Simulation summary

ThP4O12 [P-1]; DFT (r2SCAN); energy separation ΔE to the next valence band: 0.00 eV